Calculated properties

With B1WC, we obtain for zinc-blende GaSb (F4̄3m, No. 216) a cell volume V (Z = 4) of 224.2 Å³ and a volume per atom of 28.03 Å³. With DFT-PBEsol, we obtain for AlBaNaH₆ (F4̄3m, No. 216) a unit cell volume of 434.9 Å³, a number of formula units Z of 4 and a volume per atom of 12.08 Å³.